According to DFT (PBE), Al2CoIr (P4/mmm, no. 123) has a volume of the unit cell (4 atoms) of 50.85 Å³.

According to r²SCAN+rVV10, LaGeP2 (P4/mbm) has a volume of the unit cell (Z = 2) of 165.5 Å³.

According to DFT (PBEsol), InAl2N3 (I4/mmm, no. 139) has a volume of the unit cell (Z = 2) of 119.5 Å³.

According to DFT (PBEsol), NiTaSi (Pnma, no. 62) has a volume of the unit cell (Z = 4) of 157.8 Å³ and a volume per atom of 13.15 Å³.